## cubic ordered CdSe$_{0.25}$S$_{0.75}$ (P$\bar{4}$3m, cubic)
GGA-PBE results
conventional cell volume: 216.2 Å³
number of atoms in the cell: 8

## tetragonal Li$_{2}$HgPbO$_{4}$ (I$\bar{4}$2m, tetragonal)
r²SCAN results
remark: doubtful: it relaxed to a cell whose proportions differ from the given one's by over 8%
conventional cell volume (Z = 2): 210.5 Å³